Computed values

Q: What does r2SCAN+U give for K3MnRe2O9 (P-3m1)?
A: The K 3p orbital occupancy per atom is 6.0, the mean energy of the filled potassium 3p states measured from the Fermi level is -13.23 eV, the Mn 3d orbital occupancy per atom is 5.1, the mean energy of the filled manganese 3d states measured from the Fermi level is -3.28 eV, the Re 5d orbital occupancy per atom is 4.0 and the mean energy of the filled rhenium 5d states measured from the Fermi level is -6.62 eV.